Formula, Space group, Method, Result
CoNi₃Si₈, "Cmmm, no. 65", GFN1-xTB (tight binding), cell volume (24 atoms) 348.9 Å³
Mg₄Rh₃Ni, "R3̄m, no. 166", LDA, conventional cell volume (hexagonal axes) 336.7 Å³; number of atoms in the cell 24
TaWN₂, "Pmm2, no. 25", PBEsol, unit cell volume 41.44 Å³; number of atoms in the cell 4
AlCoRhNi, Pmmm, SevenNet-0 (machine-learned potential), cell volume V (4 atoms) 49.23 Å³
CuCdAlO₃, "P3m1, no. 156", r²SCAN, unit cell volume 63.42 Å³; number of atoms in the cell 6
zinc-blende SiGe, "F4̄3m, no. 216", rev-vdW-DF2, conventional cell volume 175.6 Å³; number of formula units Z 4
SrPt₂In₂, "P2₁/m, no. 11", r²SCAN, unit-cell volume 234.4 Å³; number of formula units Z 2
RbBC, "P6₃/mmc, no. 194", PET-MAD-S 1.6 (machine-learned potential), cell volume V (Z = 2) 76.49 Å³